First-principles data

With r2SCAN+rVV10, we obtain for BiZn2RhO5 (space group P21/m) a cell volume V of 231.1 Å³ and a number of atoms in the cell of 18.